Calculated properties

In1 V2 (Cmcm, #63) was studied in TM (remark: doubtful: the cell isn't fully relaxed), where its unit cell volume equals 187.6 Å³ and its number of atoms in the cell equals 12.
tin difluoride (Pbcn, #60) was studied in r2SCAN, where its unit cell volume (12 atoms) equals 209.8 Å³ and its volume per atom equals 17.48 Å³.
Al2 Co1 Ir1 (P2₁, #4) was studied in PET-OMat-S (machine-learned potential), where its unit-cell volume (Z = 2) equals 106.7 Å³.
Within r2SCAN, Ba4 Sb3 (I4̄3d, #220) is found to have a unit cell volume (Z = 4) of 1166 Å³.
Within r2SCAN, Ag1 S1 Y2 (Cmcm, #63) is found to have a unit cell volume (16 atoms) of 369.1 Å³.
Within PBEsol, K2TaCl6 (Fm-3m) is found to have a volume of the conventional unit cell (Z = 4) of 925.6 Å³ and a volume per atom of 25.71 Å³.
Within PBEsol, Ga4 S1 Se2 Te3 (Cm, #8) is found to have a unit cell volume of 621.7 Å³ and a number of atoms in the cell of 20.
Within optB86b-vdW, CaLaAuZn (F-43m) is found to have a unit cell volume (16 atoms) of 396.4 Å³.
Within r²SCAN+rVV10, CsCl-type YbRh is found to have a volume of the conventional unit cell (Z = 1) of 37.30 Å³.
Within PBE, C1 N2 Ta6 (P312, #149) is found to have a unit cell volume (Z = 1) of 122.5 Å³ and a volume per atom of 13.61 Å³.
Within SevenNet-0 (machine-learned potential), Fe5 Mn1 Pt4 (P4/m, #83) is found to have a volume of the conventional unit cell of 126.3 Å³ and a number of atoms in the cell of 10.
Within MACE-MPA-0 (machine-learned potential), Co (Fm-3m) is found to have a unit cell volume of 43.60 Å³ and a number of atoms in the cell of 4.
Mg1 O16 P4 Si2 Zn1 (C2/m, #12) was studied in r2SCAN, where its unit cell volume (48 atoms) equals 482.2 Å³.
Within PET-OMAD-S (machine-learned potential), Ag2 Al3 Au1 La12 Zn6 (C2/m, #12) (remark: doubtful: this method may have relaxed the cell to another structure than the given one) is found to have a cell volume V (Z = 2) of 1220 Å³ and a volume per atom of 25.43 Å³.
Within PET-OMat-S (machine-learned potential), Cd4 Rh1 Y1 (F4̄3m, #216) is found to have a cell volume (Z = 4) of 502.3 Å³ and a volume per atom of 20.93 Å³.
Ga1 In1 Li2 O4 (C2/m, #12) was studied in MACE-MPA-0 (machine-learned potential), where its volume of the unit cell equals 165.1 Å³, its number of formula units Z equals 2 and its volume per atom equals 10.32 Å³.
Within SevenNet-0 (machine-learned potential), Ge7 Pb1 (P3m1, #156) is found to have a cell volume (8 atoms) of 210.6 Å³ and a volume per atom of 26.32 Å³.
Within PBEsol, wurtzite cadmium(II) telluride is found to have a volume of the unit cell of 137.4 Å³ and a number of formula units Z of 2.
Within PBEsol, KNa2Au3SbP (R3m) is found to have a unit cell volume (hexagonal axes) of 582.8 Å³ and a number of formula units Z of 3.
K2CuVSe4 (Fddd) was studied in r2SCAN, where its conventional cell volume equals 1773 Å³, its number of atoms in the cell equals 64 and its volume per atom equals 27.70 Å³.
Within WC, Ag1 Al1 O3 (Pm3̄m, #221) is found to have a unit cell volume (5 atoms) of 62.12 Å³.
Within r2SCAN, Co12 Hf2 P7 (P6̄, #174) is found to have a volume of the unit cell of 237.9 Å³, a number of atoms in the cell of 21 and a volume per atom of 11.33 Å³.
SnHg3Mg4S6Te2 (I4mm) was studied in PBEsol, where its unit-cell volume equals 728.9 Å³ and its number of atoms in the cell equals 32.
Within PET-MAD-S 1.6 (machine-learned potential), Al2BiSe (R-3m) is found to have a cell volume (hexagonal axes) of 274.0 Å³ and a number of formula units Z of 3.
SrMg5TeSe5 (P1) was studied in HSE06, where its cell volume V (Z = 1) equals 276.5 Å³.
Within r2SCAN, Li4CrWPo2O12 (P1) is found to have a volume of the unit cell (20 atoms) of 231.8 Å³.
Fe1 Ni1 (R3̄m, #166) was studied in MACE-MPA-0 (machine-learned potential), where its cell volume (hexagonal axes) equals 68.58 Å³, its number of atoms in the cell equals 6 and its volume per atom equals 11.43 Å³.
Ag1 Cu1 F6 Sc1 (C2/c, #15) was studied in r²SCAN+U, where its unit cell volume (Z = 4) equals 516.2 Å³ and its volume per atom equals 14.34 Å³.
Pb2 S1 Te1 (P4/mmm, #123) was studied in PBE, where its cell volume (4 atoms) equals 125.8 Å³.
Be1 Cr1 O3 (Pnma, #62) was studied in r²SCAN+U, where its unit cell volume (20 atoms) equals 174.2 Å³.
Within PBEsol, Cr1 Nb1 (Cmmm, #65) is found to have a unit-cell volume (Z = 2) of 57.58 Å³.
Ge1 Mg3 O8 Zn3 (C2/m, #12) was studied in HSE06, where its cell volume equals 302.4 Å³, its number of atoms in the cell equals 30 and its volume per atom equals 10.08 Å³.